- Mg4In3Bi (space group Pmma): DFT (r2SCAN) volume-normalised absorption cross-section of a small spherical particle in water over 400–700 nm 7.8 μm²/μm³, volume-normalised absorption cross-section of a small spherical particle in water over 700–1350 nm 1.7 μm²/μm³
- Hf₆PdSn₂ (space group P6̄2m, no. 189): DFT (r2SCAN) volume-normalised absorption cross-section of a small spherical particle in water over 400–700 nm 16 μm²/μm³, volume-normalised absorption cross-section of a small spherical particle in water over 700–1350 nm 4.8 μm²/μm³
- W2Co (space group I4/mcm): DFT (r2SCAN) volume-normalised absorption cross-section of a small spherical particle in water over 400–700 nm 8.5 μm²/μm³, volume-normalised absorption cross-section of a small spherical particle in water over 700–1350 nm 3.3 μm²/μm³
- HfZr₂N (space group Cmc2₁, no. 36): DFT (r2SCAN) volume-normalised absorption cross-section of a small spherical particle in water over 400–700 nm 16 μm²/μm³, volume-normalised absorption cross-section of a small spherical particle in water over 700–1350 nm 5.0 μm²/μm³
- Sc₄Ni₂InGe₄ (space group C2/m, no. 12): DFT (r2SCAN) volume-normalised absorption cross-section of a small spherical particle in water over 400–700 nm 13 μm²/μm³, volume-normalised absorption cross-section of a small spherical particle in water over 700–1350 nm 4.8 μm²/μm³
- NiAl2Si (space group Pnma): DFT (r2SCAN) volume-normalised absorption cross-section of a small spherical particle in water over 400–700 nm 10 μm²/μm³, volume-normalised absorption cross-section of a small spherical particle in water over 700–1350 nm 3.8 μm²/μm³
- Ba₅Ga₅Sn (space group P6̄m2, no. 187): DFT (r2SCAN) volume-normalised absorption cross-section of a small spherical particle in water over 400–700 nm 14 μm²/μm³, volume-normalised absorption cross-section of a small spherical particle in water over 700–1350 nm 4.8 μm²/μm³
- Ca₃YAl₈ (space group P3m1, no. 156): DFT (r2SCAN) volume-normalised absorption cross-section of a small spherical particle in water over 400–700 nm 14 μm²/μm³, volume-normalised absorption cross-section of a small spherical particle in water over 700–1350 nm 5.5 μm²/μm³
- Ba₂RuRhSi₂ (space group P4̄m2, no. 115): r²SCAN+rVV10 volume-normalised absorption cross-section of a small spherical particle in water over 400–700 nm 20 μm²/μm³, volume-normalised absorption cross-section of a small spherical particle in water over 700–1350 nm 8.6 μm²/μm³
- MgZr₁₂Al₃ (space group P4/mmm, no. 123): DFT (r2SCAN) volume-normalised absorption cross-section of a small spherical particle in water over 400–700 nm 14 μm²/μm³, volume-normalised absorption cross-section of a small spherical particle in water over 700–1350 nm 4.2 μm²/μm³
- Sc₆InAl₅ (space group Immm, no. 71): DFT (r2SCAN) volume-normalised absorption cross-section of a small spherical particle in water over 400–700 nm 15 μm²/μm³, volume-normalised absorption cross-section of a small spherical particle in water over 700–1350 nm 3.0 μm²/μm³
- Ba3YSb2O9 (space group P-3m1): DFT (r2SCAN) volume-normalised absorption cross-section of a small spherical particle in water over 400–700 nm 3.5 μm²/μm³, volume-normalised absorption cross-section of a small spherical particle in water over 700–1350 nm 6.6 μm²/μm³
- Y₆Ge₂Se₃S (space group C2/m, no. 12): DFT (r2SCAN) volume-normalised absorption cross-section of a small spherical particle in water over 400–700 nm 17 μm²/μm³, volume-normalised absorption cross-section of a small spherical particle in water over 700–1350 nm 13 μm²/μm³
- Sr₂Ir₄Ge₃As (space group P4̄m2, no. 115): DFT (r2SCAN) volume-normalised absorption cross-section of a small spherical particle in water over 400–700 nm 22 μm²/μm³, volume-normalised absorption cross-section of a small spherical particle in water over 700–1350 nm 5.3 μm²/μm³
- Cu6ZnGe (space group P-6m2): DFT (r2SCAN) volume-normalised absorption cross-section of a small spherical particle in water over 400–700 nm 22 μm²/μm³, volume-normalised absorption cross-section of a small spherical particle in water over 700–1350 nm 2.4 μm²/μm³
- BaSr₃Pt₈ (space group R3m, no. 160): DFT (r2SCAN) volume-normalised absorption cross-section of a small spherical particle in water over 400–700 nm 21 μm²/μm³, volume-normalised absorption cross-section of a small spherical particle in water over 700–1350 nm 5.1 μm²/μm³
- Sm3Ni6Ga2 (space group Im-3m): DFT (r2SCAN) volume-normalised absorption cross-section of a small spherical particle in water over 400–700 nm 18 μm²/μm³, volume-normalised absorption cross-section of a small spherical particle in water over 700–1350 nm 3.6 μm²/μm³
- Au2P3 (space group C2/m): DFT (r2SCAN) volume-normalised absorption cross-section of a small spherical particle in water over 400–700 nm 8.1 μm²/μm³, volume-normalised absorption cross-section of a small spherical particle in water over 700–1350 nm 1.9 μm²/μm³
- Ca2Pt4Al3 (space group Cmce): DFT (r2SCAN) volume-normalised absorption cross-section of a small spherical particle in water over 400–700 nm 23 μm²/μm³, volume-normalised absorption cross-section of a small spherical particle in water over 700–1350 nm 4.7 μm²/μm³
- TlCuZrTeS₂ (space group Cmcm, no. 63): r²SCAN+rVV10 volume-normalised absorption cross-section of a small spherical particle in water over 400–700 nm 11 μm²/μm³, volume-normalised absorption cross-section of a small spherical particle in water over 700–1350 nm 1.2 μm²/μm³
- BaPd6Si4 (space group P-6m2): DFT (r2SCAN) volume-normalised absorption cross-section of a small spherical particle in water over 400–700 nm 20 μm²/μm³, volume-normalised absorption cross-section of a small spherical particle in water over 700–1350 nm 5.7 μm²/μm³
- SrMgAu₂Ge (space group Imm2, no. 44): DFT (r2SCAN) volume-normalised absorption cross-section of a small spherical particle in water over 400–700 nm 22 μm²/μm³, volume-normalised absorption cross-section of a small spherical particle in water over 700–1350 nm 7.6 μm²/μm³
- SrIrB (space group Cmce, no. 64): DFT (r2SCAN) volume-normalised absorption cross-section of a small spherical particle in water over 400–700 nm 17 μm²/μm³, volume-normalised absorption cross-section of a small spherical particle in water over 700–1350 nm 5.9 μm²/μm³
- BaLaPt₂Zn₂ (space group P3̄m1, no. 164): DFT (r2SCAN) volume-normalised absorption cross-section of a small spherical particle in water over 400–700 nm 24 μm²/μm³, volume-normalised absorption cross-section of a small spherical particle in water over 700–1350 nm 5.5 μm²/μm³